## monoclinic C14H8CuN8 in Cc
r²SCAN+rVV10 results
E_VBM − E_VBM(opposite spin): 0.24 eV
CBM offset between the two spin channels: 0.95 eV

## monoclinic RbMgMnCl6 in C2
r²SCAN+U+rVV10 results
E_VBM − E_VBM(opposite spin): 0.65 eV
CBM offset between the two spin channels: 2.63 eV

## trigonal AcNpTiO6 in P312
r²SCAN+U results
E_VBM − E_VBM(opposite spin): 1.31 eV
CBM offset between the two spin channels: 0.66 eV

## cubic Ce2Zr2O7 in Fd-3m
r²SCAN+U results
E_VBM − E_VBM(opposite spin): 2.61 eV
CBM offset between the two spin channels: 0.03 eV

## sarcopside Fe3(PO4)2 in P2_1/c
r²SCAN+U results
E_VBM − E_VBM(opposite spin): 0.03 eV
CBM offset between the two spin channels: 0.03 eV

## triclinic TiO in P1
r²SCAN+U results
E_VBM − E_VBM(opposite spin): 0.33 eV
CBM offset between the two spin channels: 0.23 eV

## rhombohedral GdTa6Cl18 in R-3
r²SCAN+rVV10 results
E_VBM − E_VBM(opposite spin): 1.21 eV
CBM offset between the two spin channels: 1.19 eV

## tetragonal BaEuCu2S2F2 in P4mm
r²SCAN results
E_VBM − E_VBM(opposite spin): 1.54 eV
CBM offset between the two spin channels: 0.02 eV

## C20H28N4NiO14 in P-1
r²SCAN+rVV10 results
E_VBM − E_VBM(opposite spin): 0.05 eV
CBM offset between the two spin channels: 0.03 eV

## K3Ra2AmO6 in C2/m
r²SCAN results
E_VBM − E_VBM(opposite spin): 0.90 eV
CBM offset between the two spin channels: 1.44 eV

## cubic Ra6PuO8 in Fm-3m
r²SCAN+U results
E_VBM − E_VBM(opposite spin): 0.86 eV
CBM offset between the two spin channels: 0.04 eV

## trigonal KSrCrBr6 in P-31c
r²SCAN+U+rVV10 results
E_VBM − E_VBM(opposite spin): 0.03 eV
CBM offset between the two spin channels: 1.54 eV

## monoclinic BaSr2F7 in C2/m
r²SCAN results
E_VBM − E_VBM(opposite spin): 0.15 eV
CBM offset between the two spin channels: 5.71 eV